{"compound": "monoclinic Ag₂CdGeTeSe₃", "space_group": "Cm", "system": "vacant Ag site", "method": "HSE06", "transition level above valence band (0/-1) [eV]": 0.03, "transition level below conduction band (0/-1) [eV]": 0.66}
{"compound": "triclinic AuRu(SO₄)₂", "space_group": "P-1", "method": "r2SCAN", "sizes of spin moments (with spin-orbit coupling, Ru) [μB]": 0.60}
{"compound": "rhombohedral hafnium oxide (HfO₂)", "space_group": "R-3", "system": "temperature: 600, bands: hse06, doping: 21", "method": "Boltzmann transport at a constant relaxation time (r2SCAN's bands fitted to HSE06's, with spin-orbit coupling)", "Seebeck coefficient with 10²¹ electrons per cm³ at 600 K from the bands alone [μV/K]": -233, "conductivity mass with 10²¹ electrons per cm³ at 600 K [mₑ]": 8.24, "complexity factor with 10²¹ electrons per cm³ at 600 K": 0.7, "peak power factor with electrons at 600 K for 10 fs [μW/(cm K²)]": 18.5, "peak power factor with electrons at 600 K for 10 fs along the best axis [μW/(cm K²)]": 20.7, "ratio of the best axis's peak power factor with electrons at 600 K to the worst axis's at that doping": 1.5}
{"compound": "trigonal Co₈Pt intermetallic", "space_group": "P-31m", "method": "r2SCAN", "density [g/cm³]": 10.76, "cohesive energy [eV/atom]": 4.80, "states at Fermi level [per eV per atom]": 0.89}
{"compound": "cubic cuprous oxide (Cu₂O)", "space_group": "Pn-3m", "system": "Cd incorporated on the Cu sublattice, in the growth that favours it most", "method": "r2SCAN with HSE06 band edges", "formation energy with Fermi level at valence band top (charge +1) [eV]": 0.41, "formation energy with Fermi level at valence band top (charge 0) [eV]": 1.69, "formation energy with Fermi level at valence band top (charge -1) [eV]": 3.46}
{"compound": "orthorhombic scandium zinc boride (Sc₂ZnB₂)", "space_group": "Cmmm", "method": "r2SCAN", "unscreened plasma energy of free electrons [eV]": 4.91, "least unscreened plasma energy over polarisations [eV]": 4.30, "lowest plasmon [eV]": 17.27, "sunlight absorbed by an opaque piece [%]": 49, "daylight through a 10 nm film [%]": 39, "width of hyperbolic range [eV]": 0.00}
{"compound": "monoclinic titanium bismuth antimonide (Ti₈BiSb₂)", "space_group": "C2/m", "method": "r2SCAN", "volume [Å³/atom]": 18.9}
{"compound": "lanthanum indate (001)/Ba₂NF(10-14)", "method": "r2SCAN+rVV10", "work of separation [J/m²]": 0.84, "shortest distance across [Å]": 2.40, "interface dipole [eV]": 1.47}